Computed values

Crystal, Symmetry, Theory, Result
SrTe3S6, Cmc21, r2SCAN+rVV10 shifted to the HSE06 gap, refractive index at 589 nm for light polarized along a 5.03; refractive index nb at 589 nm 3.77; nc(589 nm) 4.16
Rb3Pm3ZrS8, R-3m, r2SCAN+rVV10 shifted to the HSE06 gap, ordinary refractive index at 589 nm 2.42; nc(589 nm) 2.21
AlOF, Pnma, r2SCAN shifted to the HSE06 gap, refractive index at 589 nm for light polarized along a 1.53; refractive index nb at 589 nm 1.53; nc(589 nm) 1.52
zircon DyVO4, -, r2SCAN shifted to the HSE06 gap, ordinary refractive index at 589 nm 2.02; nc(589 nm) 2.20
β-TlReO4, -, r2SCAN shifted to the HSE06 gap, "refractive index nb at 589 nm 2.09; refractive index (589 nm, 38° from c) 2.11; index of refraction at 39° to the a-axis for a wavelength of 589 nm 2.13"
Na2AcTcN4, Pmn21, r2SCAN shifted to the HSE06 gap, refractive index at 589 nm for light polarized along a 2.63; refractive index nb at 589 nm 2.42; nc(589 nm) 2.49
AgV2AsO8, P-3m1, r2SCAN shifted to the HSE06 gap, ordinary refractive index at 589 nm 2.04; nc(589 nm) 2.14
K3NbBr2Cl6, C2/m, r2SCAN+rVV10 shifted to the HSE06 gap, "refractive index nb at 589 nm 2.11; refractive index (589 nm, 5° from c) 2.13; refractive index (589 nm, nearly ⊥ bc plane) 2.28"
MoI3, P63/mcm, r2SCAN+U+rVV10 shifted to the HSE06 gap, ordinary refractive index at 589 nm 2.44; nc(589 nm) 2.61
Sc3AlSe6, Cmc21, r2SCAN shifted to the HSE06 gap, refractive index at 589 nm for light polarized along a 3.23; refractive index nb at 589 nm 3.10; nc(589 nm) 3.07
KLiIn2O4, Cmcm, r2SCAN shifted to the HSE06 gap, refractive index at 589 nm for light polarized along a 2.01; refractive index nb at 589 nm 2.00; nc(589 nm) 2.01
Sr3As4S9, Pna21, r2SCAN shifted to the HSE06 gap, refractive index at 589 nm for light polarized along a 2.90; refractive index nb at 589 nm 2.83; nc(589 nm) 2.97
LaMg3As3, Pnma, r2SCAN shifted to the HSE06 gap, refractive index at 589 nm for light polarized along a 4.17; refractive index nb at 589 nm 3.90; nc(589 nm) 3.95
Ba2MnGaS5, Cmc21, r2SCAN+rVV10 shifted to the HSE06 gap, refractive index at 589 nm for light polarized along a 2.60; refractive index nb at 589 nm 2.70; nc(589 nm) 2.61
CrVS4, P-6m2, r2SCAN+rVV10 shifted to the HSE06 gap, ordinary refractive index at 589 nm 4.06; nc(589 nm) 3.31
Cs2BeO2, C2/m, r2SCAN shifted to the HSE06 gap, "refractive index (589 nm, 15° from c) 1.71; refractive index nb at 589 nm 1.72; index of refraction at 59° to the a-axis for a wavelength of 589 nm 1.81"